DFT results

* Au4KRb2Cs (space group No. 166): r2SCAN shifted to the HSE06 gap theoretical onset above band gap 1.36 eV, onset of direct absorption at 10 per μm 2.14 eV, direct absorption at 589 nm 8.7 per μm, efficiency of an ideal solar cell 0.5 μm thick by direct absorption 2.2 %
* Os2Si3 (space group Pbcn): r2SCAN shifted to the HSE06 gap theoretical onset above band gap 0.18 eV, onset of direct absorption at 10 per μm 2.35 eV, direct absorption at 589 nm 4.3 per μm, efficiency of an ideal solar cell 0.5 μm thick by direct absorption 25.9 %
* CrTa2O6 (space group P-1): r2SCAN+U shifted to the HSE06 gap theoretical onset above band gap 0.11 eV, onset of direct absorption at 10 per μm 1.44 eV, direct absorption at 589 nm 17 per μm, efficiency of an ideal solar cell 0.5 μm thick by direct absorption 30.1 %
* UNa<sub>5</sub>Se<sub>5</sub> (space group C2/m, No. 12): r2SCAN+rVV10 shifted to the HSE06 gap theoretical onset above band gap 0.09 eV, onset of direct absorption at 10 per μm 2.22 eV, direct absorption at 589 nm 0.60 per μm, efficiency of an ideal solar cell 0.5 μm thick by direct absorption 19.7 %
* AcMoO4 (space group I41/a): r2SCAN+U shifted to the HSE06 gap theoretical onset above band gap 0.13 eV, onset of direct absorption at 10 per μm 4.73 eV, direct absorption at 589 nm 1.8 per μm, efficiency of an ideal solar cell 0.5 μm thick by direct absorption 14.4 %
* Dy6IrO12 (space group R-3): r2SCAN shifted to the HSE06 gap (remark: 4f levels left out) theoretical onset above band gap 0.12 eV, onset of direct absorption at 10 per μm 2.31 eV, direct absorption at 589 nm 0.00 per μm, efficiency of an ideal solar cell 0.5 μm thick by direct absorption 17.7 %
* OsRb<sub>4</sub>O<sub>4</sub> (space group C2/m, No. 12): r2SCAN shifted to the HSE06 gap theoretical onset above band gap 0.09 eV, onset of direct absorption at 10 per μm 4.44 eV, direct absorption at 589 nm 0.00 per μm, efficiency of an ideal solar cell 0.5 μm thick by direct absorption 6.1 %
* GaPb<sub>2</sub>LiBr<sub>6</sub> (space group R3, No. 146): r2SCAN shifted to the HSE06 gap+SOC theoretical onset above band gap 0.29 eV, onset of direct absorption at 10 per μm 3.36 eV, direct absorption at 589 nm 0.00 per μm, efficiency of an ideal solar cell 0.5 μm thick by direct absorption 10.2 %
* SnScCuTe<sub>3</sub> (space group Pnma, No. 62): r2SCAN+rVV10 shifted to the HSE06 gap theoretical onset above band gap 0.74 eV, onset of direct absorption at 10 per μm 1.88 eV, direct absorption at 589 nm 29 per μm, efficiency of an ideal solar cell 0.5 μm thick by direct absorption 14.4 %
* Cs<sub>3</sub>PCl<sub>7</sub> (space group P4/mbm, No. 127): r2SCAN+rVV10 shifted to the HSE06 gap theoretical onset above band gap 0.04 eV, onset of direct absorption at 10 per μm 1.10 eV, direct absorption at 589 nm 0.00 per μm, efficiency of an ideal solar cell 0.5 μm thick by direct absorption 6.4 %
* Pb<sub>4</sub>CaSe<sub>5</sub> (space group I4/mmm, No. 139): r2SCAN+rVV10 shifted to the HSE06 gap theoretical onset above band gap 0.07 eV, onset of direct absorption at 10 per μm 1.94 eV, direct absorption at 589 nm 15 per μm, efficiency of an ideal solar cell 0.5 μm thick by direct absorption 29.5 %
* Fr<sub>3</sub>As<sub>2</sub>Br<sub>9</sub> (space group P-3m1, No. 164): r2SCAN+rVV10 shifted to the HSE06 gap theoretical onset above band gap 0.05 eV, onset of direct absorption at 10 per μm 2.95 eV, direct absorption at 589 nm 0.00 per μm, efficiency of an ideal solar cell 0.5 μm thick by direct absorption 9.2 %
* AlCs<sub>6</sub>As<sub>3</sub> (space group P2<sub>1</sub>/m, No. 11): r2SCAN+rVV10 shifted to the HSE06 gap theoretical onset above band gap 0.43 eV, onset of direct absorption at 10 per μm 2.04 eV, direct absorption at 589 nm 15 per μm, efficiency of an ideal solar cell 0.5 μm thick by direct absorption 20.7 %
* Ba<sub>8</sub>P<sub>4</sub>OF<sub>2</sub> (space group I4/mmm, No. 139): r2SCAN+rVV10 shifted to the HSE06 gap theoretical onset above band gap 0.17 eV, onset of direct absorption at 10 per μm 2.78 eV, direct absorption at 589 nm 5.7 per μm, efficiency of an ideal solar cell 0.5 μm thick by direct absorption 27.7 %
* HgCuSeCl (space group Pbam, No. 55): r2SCAN shifted to the HSE06 gap theoretical onset above band gap 0.35 eV, onset of direct absorption at 10 per μm 2.55 eV, direct absorption at 589 nm 4.1 per μm, efficiency of an ideal solar cell 0.5 μm thick by direct absorption 19.3 %
* LaAl3AmO7 (space group P21): r2SCAN shifted to the HSE06 gap theoretical onset above band gap 0.16 eV, onset of direct absorption at 10 per μm 2.37 eV, direct absorption at 589 nm 1.8 per μm, efficiency of an ideal solar cell 0.5 μm thick by direct absorption 25.4 %
* ZnRb<sub>2</sub>Cs<sub>2</sub>As<sub>2</sub> (space group R-3m, No. 166): r2SCAN+rVV10 shifted to the HSE06 gap theoretical onset above band gap 0.85 eV, onset of direct absorption at 10 per μm 2.44 eV, direct absorption at 589 nm 0.92 per μm, efficiency of an ideal solar cell 0.5 μm thick by direct absorption 11.9 %
* Li4NiPd3O8 (space group C2/m): r2SCAN+U shifted to the HSE06 gap theoretical onset above band gap 0.57 eV, onset of direct absorption at 10 per μm 2.62 eV, direct absorption at 589 nm 1.4 per μm, efficiency of an ideal solar cell 0.5 μm thick by direct absorption 14.1 %
* V<sub>2</sub>InO<sub>6</sub> (space group P-1, No. 2): r2SCAN+U shifted to the HSE06 gap theoretical onset above band gap 0.06 eV, onset of direct absorption at 10 per μm 2.45 eV, direct absorption at 589 nm 0.00 per μm, efficiency of an ideal solar cell 0.5 μm thick by direct absorption 15.2 %
* Sr2BiRuO6 (space group C2/m): r2SCAN shifted to the HSE06 gap theoretical onset above band gap 0.10 eV, onset of direct absorption at 10 per μm 1.70 eV, direct absorption at 589 nm 30 per μm, efficiency of an ideal solar cell 0.5 μm thick by direct absorption 30.3 %
* C7H7CuINO (space group P212121): r2SCAN+rVV10 shifted to the HSE06 gap theoretical onset above band gap 0.02 eV, onset of direct absorption at 10 per μm 2.71 eV, direct absorption at 589 nm 5.5 per μm, efficiency of an ideal solar cell 0.5 μm thick by direct absorption 27.0 %
* CaP (space group P-6m2, No. 187): r2SCAN shifted to the HSE06 gap theoretical onset above band gap 1.15 eV, onset of direct absorption at 10 per μm 2.26 eV, direct absorption at 589 nm 1.0 per μm, efficiency of an ideal solar cell 0.5 μm thick by direct absorption 8.5 %
* NiMn<sub>3</sub>Cr<sub>2</sub>P<sub>6</sub>O<sub>24</sub> (space group P1, No. 1): r2SCAN+U shifted to the HSE06 gap theoretical onset above band gap 0.13 eV, onset of direct absorption at 10 per μm 2.80 eV, direct absorption at 589 nm 0.80 per μm, efficiency of an ideal solar cell 0.5 μm thick by direct absorption 18.3 %
* Ag<sub>2</sub>Rb<sub>4</sub>SbP (space group Amm2, No. 38): r2SCAN+rVV10 shifted to the HSE06 gap theoretical onset above band gap 0.50 eV, onset of direct absorption at 10 per μm 2.52 eV, direct absorption at 589 nm 0.46 per μm, efficiency of an ideal solar cell 0.5 μm thick by direct absorption 16.6 %